Compound	Space group	Case	Theory	Remark	Result
BiGeF7	P21	electrons	r2SCAN + SOC	-	Seebeck coefficient at 900 K and a carrier concentration of 1e+18 cm⁻³ -716 μV K⁻¹; Seebeck coefficient at 900 K and a carrier concentration of 1e+19 cm⁻³ -518 μV K⁻¹; Seebeck coefficient at 900 K and a carrier concentration of 1e+20 cm⁻³ -324 μV K⁻¹; Seebeck coefficient at 900 K and a carrier concentration of 1e+21 cm⁻³ -152 μV K⁻¹
Sn₄BiS₇	Cm	-	r2SCAN+rVV10	-	Bi 6s PDOS at EF (states/eV/Bi atom) 0.037; Bi 6p PDOS at EF (states/eV/Bi atom) 0.23; Sn 5s PDOS at EF (states/eV/Sn atom) 0.29; Sn 5p PDOS at EF (states/eV/Sn atom) 0.058; S 3p PDOS at EF (states/eV/S atom) 0.28
Ru₂Ba₅KH₁₂OF	P4/m	-	r²SCAN	-	density 5.03 g/cm³; energy above the lowest-energy combination of other phases 47 meV atom⁻¹; cohesion energy 3.53 eV per atom
NbSrNO₂	P4mm	-	PET-OMAD-S (machine-learned potential)	-	atomic volume 13.6 Å^3/atom
Ga₃CuLi₂	P3m1	-	r²SCAN	-	atomic volume 14.2 Å^3/atom
VF5	P212121	-	r2SCAN+rVV10	-	bulk elastic modulus 15 GPa
MnZnTeO₆	P-31c	at 300 K	r2SCAN+U	-	50% quantile of the κL-weighted phonon frequency distribution for a 100 nm grain size 95 cm⁻¹; 90% quantile of the κL-weighted phonon frequency distribution for a 100 nm grain size 343 cm⁻¹
Pt₂CoFe₆	I4/mmm	(110) slab	r²SCAN	-	work function φ 4.79 eV
SnAgGe₂Te₄	P2/m	-	r2SCAN+rVV10	-	elastic tensor component C46 12.1 GPa
1L-MgI₂/1L-In2Se3-oct	-	-	HSE06 with r2SCAN's spin-orbit shift	-	calculated Eg(In₂Se₃-oct) 1.50 eV; calculated Eg(MgI₂) 4.25 eV
TiNb2NiCu6	P4mm	-	PET-OMat-S (machine-learned potential)	-	atomic volume 13.6 Å^3/atom
CaHgGe	P63mc	-	HSE	-	calculated bandgap 0.00 eV
CdZnTe₂(100) [P-4m2] [zincblende (110)]/HfS₂(0001) [P-3m1] heterostructure, coincidence cell 2	-	-	r2SCAN+rVV10 with HSE06 band edges	-	valence band offset (CdZnTe₂ relative to HfS₂) 1.47 eV; conduction band offset (CdZnTe₂ relative to HfS₂) 1.15 eV
MgGeN₂ (magnesium germanium nitride)	I-42d	H interstitial, in the growth that favours it most	r2SCAN with HSE06 band edges	-	formation energy at the VBM for charge state +1 -0.67 eV; formation energy at the VBM for charge state -1 5.55 eV
TcNiAcO₆	P312	-	r2SCAN+U	-	hole effective mass mh* in the (001) plane 3.1 m0; m*h,∥c 6.1 m0
La2MgRh3Sn4	P-4m2	-	r²SCAN	-	average partial charge on lanthanum by Bader partitioning 1.56 e; average partial charge on magnesium by Bader partitioning 1.51 e; average partial charge on rhodium by Bader partitioning -1.16 e; average partial charge on tin by Bader partitioning -0.29 e
IrFeBa₂O₆	P-3m1	-	r2SCAN+U	-	unsigned on-site spin magnetic moment (Fe, w/ SOC) 3.87 μ_B; unsigned on-site spin magnetic moment (Ir, w/ SOC) 0.78 μ_B; total spin magnetic moment with spin-orbit coupling 0.82 μB per formula unit
PbMnCl4	I41/amd	-	r2SCAN+U+rVV10	-	m*_DOS (electrons) 1.6 m0; effective conduction band density of states (300 K) 5.2e+19 cm⁻³; energy offset of the next same-spin conduction band 0.05 eV; mh 2.0 m0; DOS effective mass m*_DOS (holes) 6.0 m0; hole effective density of states (Nv) at 300 K 3.7e+20 cm⁻³
Y₄N₃	I4/mmm	(100) slab, 7.3 Å film	HSEsol	-	electronic density of states near the Fermi level (within about 0.2 eV) 0.343 states/eV per atom
CsDyZnSe3	Cmcm	(130) surface, ending in Zn over Cs	r2SCAN+rVV10	-	surface energy σ 0.44 J/m^2
Cu₂Li₂O₃	P-1	-	r2SCAN+U	the magnetic order is undecided	max. atomic moment 0.66 μ_B; spontaneous magnetization 0.00 T; FM stabilisation energy against the most favourable competing order -25 meV per magnetic atom
AuCu₄Pt₃	I4/mmm	-	r²SCAN	-	unscreened Drude plasma energy 5.29 eV; smallest eigenvalue of the unscreened plasma frequency tensor 4.95 eV; plasmonic FOM (−Re ε/Im ε) at 633 nm 0.54; solar absorptance of an opaque sample 32 %; visible light transmittance of a 10 nm film 26 %; spectral width of the indefinite-permittivity range 0.00 eV
CdFe₂O₄ spinel ferrite	-	-	r2SCAN+U	-	magnetization M 0.00 Bohr magnetons per atom
1L-In2Se3-up/1L-SnSe	-	-	r2SCAN+rVV10 with HSE06 band edges	unreliable, as it has next to no gap; this method failed a lab check: barrier for holes	valence band offset (SnSe relative to In₂Se₃-up) 1.538 eV
UPb₂CaO₆	P2₁/c	electrons	r2SCAN + SOC	The undoped crystal's own electrons and holes change the coefficient by 10 μV/K or more up to 10¹⁸ per cm³ at 900 K, and the second set's often at heavier doping and lower temperature too. Those values hang on the gap, and on giving electrons and holes the same relaxation time. r2SCAN usually makes a gap too narrow. HSE06 gives these bands a gap of 3.03 eV; The electrons are so heavy that they may hop rather than move in bands, which the calculation assumes	peak thermoelectric power factor per relaxation time at 300 K 3.4 ×10¹⁰ W/(m K² s); peak thermoelectric power factor per relaxation time at 600 K 2.6 ×10¹⁰ W/(m K² s); peak thermoelectric power factor per relaxation time at 900 K 2.0 ×10¹⁰ W/(m K² s)
ordered Mg₀.₅Zn₀.₅Se	Pmn2₁	Li incorporated on the Zn sublattice	r2SCAN+rVV10 with HSE06 band edges	further charges may be stable	ZPL position for electron capture by a center of charge 0 2.47 eV; Franck–Condon shift for electron capture at charge 0 0.46 eV; mean phonon energy of the q → q − 1 electron-capture transition with q = 0 26 meV; lower bound to the Huang-Rhys S factor for electron capture at a centre in charge state 0 17.3; classical CC-diagram barrier to nonradiative electron trapping by a defect of charge 0 2.23 eV; free-to-bound emission peak (radiative electron capture, initial q = 0) 2.02 eV
InZnTiHf	P4mm	-	r²SCAN	-	local magnetic moment on Hf 0.09 μ_B; local magnetic moment on Ti 0.88 μ_B
Ga₂Fr₂P₂O	C2/m	-	GGA-PBEsol	-	speed of sound (shear waves, polycrystal) 1.875 km s⁻¹; Debye temperature from elastic constants 210.9 K
ordered YTe₀.₇₅S₀.₂₅	R-3m	-	r2SCAN+rVV10	-	spectral width of the indefinite-permittivity range 0.24 eV; average imaginary part of the interband relative permittivity (800–2500 nm) 25
MgGaSn2	P4/mmm	-	r²SCAN	-	400–700 nm absorption cross section per volume of a sphere in water in the small-particle limit 4.9 μm²/μm³; 700–1350 nm absorption cross section per volume of a sphere in water in the small-particle limit 1.8 μm²/μm³
VCrSr₂O₆	Fm-3m	-	r2SCAN+U	-	bulk elastic modulus 185 GPa
Im-3m Fe(110) on P213 ZrOS(110)	-	-	r2SCAN+rVV10	this method failed a lab check: work of separation	work of separation per unit area 2.08 J/m^2